Calculated properties

r2SCAN with HSE06's shift run on amorphous Al-Si-P-O (cation ratio Al:Si:P = 52:25:23) (remark: a learned potential made the glass) finished: calculated Tauc gap = 6.73 eV, n (λ = 633 nm) = 1.541
r²SCAN run on Ti3Pd12Ag (space group P4/mmm) finished: EFG tensor eigenvalue V_zz for Ag = 2.27 ×10²¹ V/m², Ag-site field-gradient asymmetry parameter = 0.00